{"compound": "HgZn3Te4", "space_group": "Pmm2", "method": "hybrid DFT (HSE06)", "unit cell volume [Å³]": 243.4, "number of formula units Z": 1}
{"compound": "Ba3Sc4O9", "space_group": "R-3", "method": "PET-MAD-S 1.6 (machine-learned potential)", "cell volume (hexagonal axes) [Å³]": 689.9, "number of formula units Z": 3, "volume per atom [Å³]": 14.37}
{"compound": "In3NAsSb", "space_group": "Cm", "method": "DFT (r2SCAN)", "unit cell volume [Å³]": 302.7, "number of formula units Z": 2}
{"compound": "Ti2S", "space_group": "P63/mmc", "method": "DFT (r2SCAN)", "cell volume V (Z = 2) [Å³]": 96.34}
{"compound": "HfV2SnO8", "space_group": "I-42m", "method": "PBE+U", "conventional cell volume [Å³]": 255.6, "number of formula units Z": 2}
{"compound": "BiSbSe2Te", "space_group": "R3m", "method": "PET-OMAD-S+D3(BJ) (machine-learned potential)", "unit cell volume (hexagonal axes, 15 atoms) [Å³]": 408.2}
{"compound": "Li2Ti2NiPdGa2", "space_group": "P-4m2", "method": "DFT (r2SCAN)", "unit cell volume (8 atoms) [Å³]": 106.7}
{"compound": "Al3BNAs2P", "space_group": "Cm", "method": "DFT-PBEsol", "remark": "doubtful: it relaxed to a cell whose proportions differ from the given one's by over 8%", "unit cell volume (Z = 2) [Å³]": 264.5}